DFT results

According to r2SCAN meta-GGA, the 119Sn Mössbauer spectrum of SrPd4Sn4 (I4/m) has an isomeric shift of Sn referred to CaSnO3 or SnO2 of 1.80 mm/s, a Sn quadrupole splitting of 0.55 mm/s, a main component Vzz of the EFG tensor at Sn of -6.10 ×10²¹ V/m² and an EFG asymmetry (Sn) of 0.74.
At the r2SCAN+rVV10 level, RbMnPuSe3 (#11) shows a mean Rb Bader volume of 28.4 Å3, a mean Mn Bader volume of 14.2 Å3, a mean Pu Bader volume of 21.5 Å3 and a mean Se Bader volume of 37.7 Å3.